Computed values

ZnBeSe2 [P-4m2, No. 115], at 600 K by DFT (r2SCAN) → κL 10 W/mK, κ_lat without phonon-isotope scattering 10 W/mK, lattice contribution to the thermal conductivity with 100 nm grains 6.2 W/mK, lattice heat diffusivity 5.0 mm²/s, isochoric heat capacity per unit volume 2.01 MJ/(m³ K), anharmonic phonon linewidth as a percentage of phonon frequency (weighted by heat capacity) 1.6
AgFeO2 [C2/c, No. 15], at 300 K by r2SCAN+U → phononic part of the thermal conductivity for heat flow along the crystallographic a axis 7.1 W/mK, LTC along the b-axis 8.9 W/mK, LTC along the c-axis 9.7 W/mK
Ba2CaSi4B2O14 [I-42m], at 300 K by DFT (r2SCAN) → κL 2.0 W/mK, κ_lat without phonon-isotope scattering 2.0 W/mK, lattice contribution to the thermal conductivity with 100 nm grains 1.7 W/mK, lattice heat diffusivity 1.0 mm²/s, isochoric heat capacity per unit volume 1.94 MJ/(m³ K)
Y3CuGeS7 [P6_3, No. 173], at 300 K by DFT (r2SCAN) → κL 2.0 W/mK, κ_lat without phonon-isotope scattering 2.1 W/mK, lattice contribution to the thermal conductivity with 100 nm grains 1.4 W/mK, lattice heat diffusivity 1.1 mm²/s, isochoric heat capacity per unit volume 1.83 MJ/(m³ K), anharmonic phonon linewidth as a percentage of phonon frequency (weighted by heat capacity) 2.0